First-principles data

Q: What does r2SCAN meta-GGA give for AgSn3Sr2 in Fmmm?
A: The real part of the dielectric constant at a wavelength of 633 nm is 6.8 and the imaginary dielectric function ε_2(633 nm) is 24.

Task: estimate the r2SCAN meta-GGA result for F6HfZn in R-3.
Answer: conduction-band density-of-states effective mass 0.58 mₑ, effective conduction band density of states (300 K) 1.1e+19 cm⁻³, CB1–CB2 separation 0.78 eV, effective mass (holes) 2.4 mₑ, effective hole mass for density of states calculations 10 mₑ and effective density of states for holes at T = 300 K 8.1e+20 cm⁻³

Task: estimate the r2SCAN with HSE06 band edges result for the Au_Ba defect in Au2BaO4 in I41/a (remark: further charges may be stable).
Answer: transition level ε(0/-) measured from the VBM 1.56 eV and transition level ε(0/-) measured down from the CBM 1.54 eV

Q: What does DFT (PBEsol) give for InO8ScW2 in P-3m1?
A: The second-order elastic constant C33 is 37.29 GPa, the second-order elastic constant C44 is 12.40 GPa, the VRH Poisson's ratio is 0.297, the longitudinal wave speed c_L in a polycrystal is 3.440 km/s, the polycrystalline transverse sound velocity is 1.847 km/s and the θ_D^el is 235.2 K.

Q: What does r2SCAN meta-GGA give for CaNi2Al9 in I41/amd?
A: The perceptual lightness L* is 85, the a* (CIELAB colour) is 0.00, the yellowness (b*) is 3 and the CIE 1976 a,b chroma is 3.

Q: What does HSE06 hybrid DFT give for F12K6Tc in P-1?
A: The theoretical smallest direct band-gap energy E_g,dir is 1.49 eV.

Q: What does DFT-LDA give for weberite-type La3NbO7 in Pnma (remark: doubtful: it includes the strain energy of another functional's geometry)?
A: The ΔE_f is -3.70 eV/atom.

Q: What does r2SCAN meta-GGA give for Al3IrNiZnZr3 in P-6?
A: The average volume per atom is 16.8 Å3/atom.

Q: What does r2SCAN meta-GGA give for Fe5GeRh4 in C2/m?
A: The G is 73 GPa and the Young modulus is 196 GPa.

Task: estimate the r2SCAN meta-GGA result for Cs2KCrH6 in Fm-3m.
Answer: compression modulus 22 GPa

Task: estimate the r2SCAN meta-GGA result for CaLaRu2Si2 in P4mm.
Answer: electric field gradient V_zz at Ca -0.93 ×10²¹ V/m², calcium electric field gradient (EFG) asymmetry parameter 0.00, magnitude of e²qQ/h at the Ca site 0.919 MHz, position of the highest-frequency peak in the calcium NQR spectrum 0.197 MHz, electric field gradient V_zz at La -5.55 ×10²¹ V/m² and lanthanum electric field gradient (EFG) asymmetry parameter 0.00

Q: What does r2SCAN meta-GGA give for the (100) surface of Ho3FeB7 in Cmcm (ending in Ho3FeB7 over Ho3FeB7)?
A: The surface energy per unit area is 2.37 J m⁻².

Q: What does HSE06+BSE give for IO6PtRb in P312?
A: The lowest dipole-allowed exciton energy is 2.783 eV.

Q: What does r2SCAN meta-GGA give for B2CY in P42/mbc?
A: The occupation n_4d per Y atom is 1.9, the Y 4d-band center vs. E_F (occupied states) is -3.82 eV, the occupation n_2p per B atom is 2.4, the B 2p-band center vs. E_F (occupied states) is -4.92 eV, the occupation n_2p per C atom is 3.3 and the C 2p-band center vs. E_F (occupied states) is -5.01 eV.

Task: estimate the r2SCAN+rVV10 result for Ag(111) on SiO2(100) (rutile structure).
Answer: vertical distance across the interface 2.78 Å

Q: What does r2SCAN meta-GGA give for C2GaGeMn4 in P-6m2?
A: The average volume per atom is 11.3 Å3/atom.